First-principles data

Formula, Symmetry, Functional, Result
Ni(001)/Ca-terminated CaSnO₃(010) interface, -, r2SCAN+rVV10 with HSE06 band edges, n-type Schottky barrier height 0.628 eV
La₂AgAl₃, Cm, DFT (r2SCAN), n(La 5d) per atom summed over filled states 2.3; La 5d-band center vs. EF (occupied states) -2.14 eV; n(La 4f) per atom summed over filled states 0.1; La 4f-band center vs. EF (occupied states) -1.55 eV; n(Ag 4d) per atom summed over filled states 9.7; Ag 4d-band center vs. EF (occupied states) -5.32 eV
Ni(C2H8N2)(C2O4), C2/m, r2SCAN+rVV10, effective hole mass parallel to a 5.3 mₑ; hole effective mass along [010] 6.0 mₑ; mh* (⊥ ab plane) 31 mₑ
Sr2Ag5Ga5, Pmmm, DFT (r2SCAN), unscreened Drude plasma frequency ħω_p 5.60 eV; lowest of the three principal unscreened plasma energies 4.87 eV; lowest plasmon excitation energy 11.27 eV; Q_LSP (−ε′/ε″) at 633 nm 0.52; fraction of incident sunlight absorbed by an opaque specimen 30 %; visible light transmittance of a 10 nm film 27 %